First-principles data

AsIn₂LiS₂ [#119] by PET-OMat-S (machine-learned potential) → VRH shear modulus G 19.84 GPa, Young's modulus (Voigt–Reuss–Hill average) 50.85 GPa, C11 81.19 GPa, C12 16.91 GPa, C13 29.05 GPa, C33 44.96 GPa
GeHfTi [#129] by DFT (PBEsol) → VRH shear modulus G 43.30 GPa, Young's modulus (Voigt–Reuss–Hill average) 116.2 GPa, C11 142.4 GPa, C12 120.1 GPa, C13 79.15 GPa, C33 278.5 GPa
delafossite AgAlO₂ [#166] by SevenNet-0 (machine-learned potential) → VRH shear modulus G 51.25 GPa, Young's modulus (Voigt–Reuss–Hill average) 137.8 GPa, C11 263.6 GPa, C12 83.08 GPa, C13 63.25 GPa, C33 400.0 GPa
IrMgRhSc [#216] by PET-OMAD-S (machine-learned potential) → VRH shear modulus G 69.49 GPa, Young's modulus (Voigt–Reuss–Hill average) 179.9 GPa, C11 224.2 GPa, C12 106.6 GPa, C44 77.70 GPa, Poisson's ratio (Hill) 0.294
Au₂I₆Ra [#139] by PET-MAD-S 1.6 (machine-learned potential) → VRH shear modulus G 8.06 GPa, Young's modulus (Voigt–Reuss–Hill average) 21.99 GPa, Poisson's ratio (Hill) 0.365, v_L (polycrystal) 2.398 km s⁻¹, isotropic aggregate V_S 1.105 km s⁻¹, Debye characteristic temperature from elastic data 109.7 K
AlNaS₂ [#160] by DFT (PBEsol) → VRH shear modulus G 34.44 GPa, Young's modulus (Voigt–Reuss–Hill average) 87.40 GPa, C11 137.2 GPa, C12 43.79 GPa, C13 22.01 GPa
AlInZnZr [#47] by PET-MAD-S 1.6 (machine-learned potential) → VRH shear modulus G 49.44 GPa, Young's modulus (Voigt–Reuss–Hill average) 125.1 GPa, Poisson's ratio (Hill) 0.265, v_L (polycrystal) 4.788 km s⁻¹, isotropic aggregate V_S 2.707 km s⁻¹, Debye characteristic temperature from elastic data 339.8 K
Cd₂MgSSe₂ [#36] by PET-OMat-S+D3(BJ) (machine-learned potential) → VRH shear modulus G 14.75 GPa, Young's modulus (Voigt–Reuss–Hill average) 40.49 GPa, Poisson's ratio (Hill) 0.372, v_L (polycrystal) 3.969 km s⁻¹, isotropic aggregate V_S 1.791 km s⁻¹, Debye characteristic temperature from elastic data 201.9 K
ordered ScP₀.₅Sb₀.₅ [#123] by MACE-MPA-0 (machine-learned potential) → VRH shear modulus G 48.48 GPa, Young's modulus (Voigt–Reuss–Hill average) 119.7 GPa, C11 133.4 GPa, C12 64.15 GPa, C13 26.37 GPa, C33 177.1 GPa
AsAuK₂ [#63] by PET-MAD-S 1.6 (machine-learned potential) → VRH shear modulus G 10.57 GPa, Young's modulus (Voigt–Reuss–Hill average) 27.46 GPa, Poisson's ratio (Hill) 0.299, v_L (polycrystal) 2.733 km s⁻¹, isotropic aggregate V_S 1.464 km s⁻¹, Debye characteristic temperature from elastic data 157.6 K
K₂Se₂Zn [#72] by r2SCAN meta-GGA → VRH shear modulus G 11.48 GPa, Young's modulus (Voigt–Reuss–Hill average) 29.77 GPa, Poisson's ratio (Hill) 0.297, v_L (polycrystal) 3.417 km s⁻¹, isotropic aggregate V_S 1.836 km s⁻¹
Al₅AsGaN₂P₃ [#8] by PET-OMat-S+D3(BJ) (machine-learned potential) → VRH shear modulus G 52.88 GPa, Young's modulus (Voigt–Reuss–Hill average) 134.9 GPa, highest Γ-point phonon frequency of the simulation cell 605.7 cm-1, mixing energy relative to Ga₆N₂P₃As and Al₆N₂P₃As in the Cm structure 14.68 meV/atom, Poisson's ratio (Hill) 0.275, calculated Vickers hardness (empirical relation) 7.985 GPa